| Compound | Symmetry | Case | Method | Remark | Result |
|---|---|---|---|---|---|
| Hf1 Rh1 Zn2 | Cmm2, orthorhombic | - | PBEsol+DMFT | - | electronic heat capacity coefficient γ 5.940 mJ/(mol K²) |
| Co1 In1 Mg1 Ni1 | F4̄3m, cubic | - | r²SCAN | - | energy above hull 105 meV/atom; cohesive energy 3.43 eV/atom; states at Fermi level 0.29 per eV per atom; unenhanced Sommerfeld coefficient 2.76 mJ/(mol K²); density 7.31 g/cm³ |
| Ge1 Ir1 P1 | Pmn2₁, orthorhombic | - | r²SCAN | - | vibrational entropy (50 K) 4.5 J/(mol K); vibrational entropy (100 K) 20.4 J/(mol K); vibrational entropy (200 K) 53.1 J/(mol K); vibrational entropy (298 K) 77.7 J/(mol K); vibrational entropy (600 K) 126.6 J/(mol K); vibrational entropy (1000 K) 164.1 J/(mol K) |
| I2 La2 Sb1 | P3̄m1, trigonal | - | r2SCAN+rVV10, harmonic, at constant volume | - | harmonic heat capacity at 298 K by r2SCAN 122.5 J/(mol K) |
| B2 Co1 Ta2 | Immm, orthorhombic | - | PBEsol+DMFT at 600 K with a fixed double counting | - | magnetic ions' share of the states at the poorer edge of the gap by DMFT, taken as 0 if there is no gap or a wide band sets it 0.00 %; electronic heat capacity coefficient by DMFT 7.75 mJ/(mol K²) |
| Au8 Nb1 W1 | P4/m, tetragonal | lattice fixed to that of NbWPd₈ | PBEsol+DMFT | - | electronic heat capacity coefficient γ 25.27 mJ/(mol K²) |
| amorphous FeNiNb alloy (atomic ratio Fe:Ni:Nb = 63:23:14) | - | - | r²SCAN | a learned potential made the glass; some cells are partly ordered | vibrational entropy at 300 K 3.67 k_B per atom; zero-point energy 35.3 meV/atom |
| As4 Pd4 Ti2 Zr1 | Pm, monoclinic | - | r²SCAN | - | energy above hull 12 meV/atom; cohesive energy 4.70 eV/atom; states at Fermi level 0.15 per eV per atom; unenhanced Sommerfeld coefficient 4.0 mJ/(mol K²); density 8.01 g/cm³ |
| Al1 Bi4 Sr4 | P4₂/nmc, tetragonal | - | r2SCAN+rVV10 | - | energy above hull 38 meV/atom; cohesive energy 3.31 eV/atom; states at Fermi level 0.49 per eV per atom; unenhanced Sommerfeld coefficient 10.35 mJ/(mol K²); density 6.14 g/cm³; formation energy with spin-orbit coupling -0.907 eV/atom |
| Mo3 Ti1 | P4/mmm, tetragonal | - | PBEsol | - | entropy at 298.15 K 113.16 J/(mol K) |
| Sb2 Se1 Te3 Y6 | C2/m, monoclinic | - | r2SCAN+rVV10 | - | energy above hull 23 meV/atom; cohesive energy 5.10 eV/atom; states at Fermi level 0.37 per eV per atom; unenhanced Sommerfeld coefficient 10.6 mJ/(mol K²); density 6.05 g/cm³; formation energy with spin-orbit coupling -1.608 eV/atom |
| Ag1 Ga2 Nb1 | P4/mmm, tetragonal | - | r²SCAN | - | energy above hull 101 meV/atom; cohesive energy 3.93 eV/atom; states at Fermi level 0.23 per eV per atom; unenhanced Sommerfeld coefficient 2.12 mJ/(mol K²); density 8.74 g/cm³ |
| Hf3Ge2 | P4/mbm | - | r2SCAN, harmonic, at constant volume | - | harmonic heat capacity at 298 K by r2SCAN 119.0 J/(mol K) |
| Mn1 Ni6 W1 | P4/mmm, tetragonal | - | r²SCAN | - | energy above hull 26 meV/atom; cohesive energy 5.00 eV/atom; states at Fermi level 0.28 per eV per atom; unenhanced Sommerfeld coefficient 5.28 mJ/(mol K²); density 10.72 g/cm³; formation energy with spin-orbit coupling -0.106 eV/atom |
| a-NiMoN (atomic ratio Ni:Mo:N = 76:14:10) | - | - | r²SCAN | a learned potential made the glass; some cells are partly ordered | vibrational entropy at 300 K 3.52 k_B per atom; zero-point energy 40.3 meV/atom |
| Cu2 F6 Pt1 | C2/c, monoclinic | - | r2SCAN+U+rVV10 | - | energy above hull 114 meV/atom; states at Fermi level 0.27 per eV per atom; unenhanced Sommerfeld coefficient 5.76 mJ/(mol K²); density 6.56 g/cm³; formation energy with spin-orbit coupling -1.573 eV/atom |